Ag3InSn2 (Cmcm) | r2SCAN | 4d-projected electron count per Ag site in the occupied bands: 9.8 | centroid of the occupied Ag 4d PDOS (E_F = 0): -5.30 eV | 5s-projected electron count per In site in the occupied bands: 1.5 | centroid of the occupied In 5s PDOS (E_F = 0): -5.28 eV | 5p-projected electron count per In site in the occupied bands: 2.1 | centroid of the occupied In 5p PDOS (E_F = 0): -3.15 eV